r2SCAN meta-GGA run on L10 FePd in P4/mmm finished: M_tot per f.u. = 3.49 μB
r2SCAN0 run on cobalt(II) antimonate in P42/mnm, tetragonal (remark: in its own antiferromagnetic order) finished: M_tot per f.u. = 0.00 μB
DFT-LDA run on MnNiPtAl in F-43m, cubic finished: M_tot per f.u. = 4.01 μB
BEEF-vdW run on VS2 in P63mc (remark: doubtful: it relaxed to a cell whose proportions differ from the given one's by over 8%; other calculations of this phase find no net moment) finished: M_tot per f.u. = 0.58 μB